First-principles data

When Mn2IrCo2PdAl2 [P4mm] is calculated with SevenNet-l3i5 (machine-learned potential), the unit cell volume (Z = 1) is 104.4 Å³.
We ran DFT-PBEsol on CoPdNi5 [Imm2] and found that its unit cell volume is 154.9 Å³, its number of atoms in the cell is 14 and its volume per atom is 11.06 Å³.
When bcc Mo is calculated with DFT-PBEsol, the cell volume V is 30.63 Å³, the number of atoms in the cell is 2 and the volume per atom is 15.32 Å³.
We ran rev-vdW-DF2 on CuAg3Mo2Te8 [F222] and found that its volume of the unit cell is 1710 Å³, its number of atoms in the cell is 56 and its volume per atom is 30.53 Å³.